First-principles data

Crystal; Space group; Method; Result
KNa4Pt7Cu3; C2/m; r²SCAN; surface energy of the lowest termination of the easiest face 0.34 J/m²
La3Ta2N6; I4/mmm; r²SCAN; "surface energy of the lowest termination of the easiest face 1.09 J/m²; work function of the lowest termination of the easiest face 1.76 eV"